Computed values

* Co₂CuNi₅ in Immm: r2SCAN with spin–orbit coupling dimensionless magnetic hardness (κ) 0.74, BH_max limit 182 kJ/m³, net spin magnetization 0.96 T